First-principles data

PdPt<sub>4</sub>Ni<sub>3</sub> (I4/mmm) (+1% biaxial strain in the (110) plane) was studied in DFT-HSE06, where its theoretical VBM–CBM gap equals 0.0 eV.